Formula  Symmetry  Case  Theory  Remark  Result
Al3PtNb2  Cmmm  +2% biaxial strain parallel to (001)  DFT-r2SCAN  -  lowest optical phonon frequency at Γ (imaginary shown as negative) 66.51 cm^-1
Zn3CdS3Se  R3m  shear strain of +3% between the [0001] and [11-20] directions  DFT-HSE06  -  lowest optical phonon frequency at Γ (imaginary shown as negative) 42.99 cm^-1
C6H8F4Hg2N2  P-1  -  HSE06+D3(BJ)  -  lowest optical phonon frequency at Γ (imaginary shown as negative) 39.40 cm^-1
InLi2RbBr5Cl  P1  under an applied pressure of 2 GPa  DFT-r2SCAN  -  lowest optical phonon frequency at Γ (imaginary shown as negative) 45.02 cm^-1; average electronic part of the relative permittivity 2.993; polarization-averaged long-wavelength refractive index 1.730
SrBa2As2  P-3m1  -1.5% biaxial strain parallel to (0001)  DFT (LDA)  -  lowest optical phonon frequency at Γ (imaginary shown as negative) 69.16 cm^-1
HgNa2Te2  I4/mmm  -  r2SCAN+D3(BJ)  -  lowest optical phonon frequency at Γ (imaginary shown as negative) -25.73 cm^-1; average electronic part of the relative permittivity 4.774; polarization-averaged long-wavelength refractive index 2.185
GaAgSr2  Fm-3m  -  MACE-MPA-0 (machine-learned potential)  -  lowest optical phonon frequency at Γ (imaginary shown as negative) 44.24 cm^-1
ordered Sn0.3Si0.7  I-4m2  -  MACE-MPA-0 (machine-learned potential)  -  lowest optical phonon frequency at Γ (imaginary shown as negative) 34.78 cm^-1
Mg3Zn2S5  I-4m2  -  DFT-PBEsol  doubtful: two programs disagree under PBEsol  lowest optical phonon frequency at Γ (imaginary shown as negative) 53.26 cm^-1; birefringence (ne − no) -0.036
InCoRuZr  F-43m  -  DFT-PBEsol  -  lowest optical phonon frequency at Γ (imaginary shown as negative) 190.9 cm^-1
K2HOCl  P21/m  -1% strain applied along the [001] axis  DFT-r2SCAN  -  lowest optical phonon frequency at Γ (imaginary shown as negative) 56.89 cm^-1; average electronic part of the relative permittivity 2.280; polarization-averaged long-wavelength refractive index 1.510
AuMgBa2  Amm2  -  MACE-MPA-0 (machine-learned potential)  -  lowest optical phonon frequency at Γ (imaginary shown as negative) 45.62 cm^-1
Ni2CaSi2N  I4/mmm  -  DFT-PBEsol  -  lowest optical phonon frequency at Γ (imaginary shown as negative) 139.7 cm^-1
BeMgCsI5  P1  -  DFT-PBEsol  -  lowest optical phonon frequency at Γ (imaginary shown as negative) 23.32 cm^-1; average electronic part of the relative permittivity 3.609; polarization-averaged long-wavelength refractive index 1.900
PtNi  R-3m  (10-10) in-plane biaxial strain of +2.25%, no out-of-plane cell relaxation  EAM (force field)  -  lowest optical phonon frequency at Γ (imaginary shown as negative) 99.42 cm^-1
AgNi2Cr  P4/mmm  under an applied pressure of 5 GPa  DFT-r2SCAN  -  lowest optical phonon frequency at Γ (imaginary shown as negative) 107.9 cm^-1
C16H30Si2  P-1  under an applied pressure of 1 GPa  r2SCAN+D3(BJ)  -  lowest optical phonon frequency at Γ (imaginary shown as negative) 59.13 cm^-1
ZrIrCu  Cmcm  at 15 GPa  DFT-PBEsol  -  lowest optical phonon frequency at Γ (imaginary shown as negative) 95.69 cm^-1
Ca2PF  Pmmn  -  PBEsol+D3  -  lowest optical phonon frequency at Γ (imaginary shown as negative) 92.93 cm^-1
Lu2In2Se5S  Cm  -  r2SCAN+D3(BJ)  -  lowest optical phonon frequency at Γ (imaginary shown as negative) 28.32 cm^-1
Sc2PBi  P63/mmc  +1% biaxial strain in the (11-20) plane  DFT-HSE06  -  lowest optical phonon frequency at Γ (imaginary shown as negative) 58.28 cm^-1
CuIrBa2  R3m  -1.5% biaxial strain parallel to (0001)  PET-OMAD-S (machine-learned potential)  -  lowest optical phonon frequency at Γ (imaginary shown as negative) 52.84 cm^-1
A15 PtTi3  -  under an applied pressure of 1.5 GPa  MEAM (force field)  -  lowest optical phonon frequency at Γ (imaginary shown as negative) 107.5 cm^-1
Hf2N2Se  Immm  -  DFT-r2SCAN  -  lowest optical phonon frequency at Γ (imaginary shown as negative) 54.96 cm^-1; average electronic part of the relative permittivity 7.466; polarization-averaged long-wavelength refractive index 2.732